First-principles data

## trigonal Ag9Ga2Sn (P-3m1)
PET-MAD-S 1.6 (machine-learned potential) results
unit-cell volume (Z = 1): 212.9 Å³
volume per atom: 17.74 Å³

## Hf2ZrS4Se2 (C2/m)
LDA results
unit-cell volume (18 atoms): 393.5 Å³

## monoclinic In2Ga3ScN6 (Pm)
MACE-MPA-0 (machine-learned potential) results
unit-cell volume: 163.0 Å³
number of atoms in the cell: 12
volume per atom: 13.58 Å³

## hexagonal RbYI3 (P63/mmc)
r2SCAN+rVV10 results
unit-cell volume (10 atoms): 416.8 Å³

## triclinic C22H28N2O6 (P-1)
r2SCAN+rVV10 results
unit-cell volume (58 atoms): 498.8 Å³

## In2Ga5P7 (R3m)
HSE06 results
unit-cell volume (hexagonal axes): 918.8 Å³
number of atoms in the cell: 42

## monoclinic Tl3Y2PuTe6 (C2/m)
r2SCAN+rVV10 results
unit-cell volume: 829.7 Å³
number of atoms in the cell: 24

## trigonal In2AlP3 (P3m1)
PET-OMAD-S (machine-learned potential) results
unit-cell volume: 142.0 Å³
number of formula units Z: 1

## monoclinic As2O3 (C2)
r2SCAN+D3(BJ) results
unit-cell volume (10 atoms): 167.0 Å³

## tetragonal KLiSnN2 (P-4m2)
r2SCAN results
unit-cell volume (5 atoms): 85.71 Å³

## tetragonal TiRh2Si (I4/mmm)
r2SCAN results
unit-cell volume: 108.7 Å³
number of atoms in the cell: 8

## rhombohedral MgTe (R-3m)
r2SCAN+D3(BJ) results
unit-cell volume (hexagonal axes): 393.5 Å³
number of atoms in the cell: 12
volume per atom: 32.79 Å³

## trigonal HfZrSnTe6 (P3m1)
BEEF-vdW results
unit-cell volume: 301.5 Å³
number of formula units Z: 1

## rhombohedral YBiCr2O6 (R3)
MACE-MPA-0 (machine-learned potential) results
unit-cell volume (hexagonal axes, 30 atoms): 387.7 Å³

## rhombohedral ordered Mg0.5Cd0.5Br2 (R-3m)
optB86b-vdW results
unit-cell volume (hexagonal axes, 18 atoms): 501.8 Å³
volume per atom: 27.88 Å³

## tetragonal LiY2Si2 (P4/mbm)
rSCAN results
unit-cell volume (Z = 2): 214.3 Å³